Computed values

According to hybrid DFT (HSE06), Sc3Se2Te2 (C2/m) has a cell volume of 360.3 Å³, a number of formula units Z of 2 and a volume per atom of 25.74 Å³. At the HISS level, CuAu-I-type MnPd (remark: not the ground state) shows a conventional cell volume of 31.59 Å³ and a number of atoms in the cell of 2. At the r²SCAN+rVV10 level, PNO5 (Pnma) shows a unit cell volume of 339.4 Å³ and a number of atoms in the cell of 28. According to SG4, intermetallic Mg2Au2Ga (C2/m) has a volume of the unit cell (Z = 2) of 185.5 Å³.